Simulation summary

With DFT-r2SCAN, we obtain for Ta₃IrN (No. 63) a N(E_F) of 0.62 per eV per atom.
Calculations on SrIrInGa (R3m) with DFT-r2SCAN yield a N(E_F) of 0.35 per eV per atom.
Calculations on BaHfZnAs₃ (No. 11) with r2SCAN+rVV10 yield a N(E_F) of 0.38 per eV per atom.
With DFT-r2SCAN, we obtain for filled skutterudite LaCo₄P₁₂ a N(E_F) of 0.51 per eV per atom.
With DFT-r2SCAN, we obtain for Sc₅ZrGa₆ (No. 65) a N(E_F) of 0.52 per eV per atom.
Calculations on Ca₂Ni₃RhSn₄ (No. 115) with DFT-r2SCAN yield a N(E_F) of 0.48 per eV per atom.
Calculations on La₅Ge₃P (No. 193) with DFT-r2SCAN yield a N(E_F) of 0.055 per eV per atom.
Calculations on NdOs₂Si₂ (No. 139) with DFT-r2SCAN yield a N(E_F) of 0.47 per eV per atom.
With DFT-r2SCAN, we obtain for Ca₂TiPt₃Si₄ (No. 115) a N(E_F) of 0.39 per eV per atom.
With DFT-r2SCAN, we obtain for LaBe₃P₃ (No. 62) a N(E_F) of 0.017 per eV per atom.
Calculations on VMo₂Cr (No. 225) with DFT-r2SCAN yield a N(E_F) of 0.55 per eV per atom.
Calculations on NaCl-type ThP with DFT-r2SCAN yield a N(E_F) of 0.60 per eV per atom.